formula	symmetry	functional	result
rock-salt HgTe	Fm-3m	DFT (PBEsol)	unit cell volume (Z = 4) 216.2 Å³
AgNO3	R3m	r²SCANh	unit cell volume (hexagonal axes, Z = 3) 183.5 Å³
Cd2HgS2Se	P3m1	DFT (PBE)	unit cell volume (6 atoms) 164.8 Å³; volume per atom 27.47 Å³
KNa2AsO4	I-42m	r2SCAN meta-GGA	unit cell volume (16 atoms) 237.1 Å³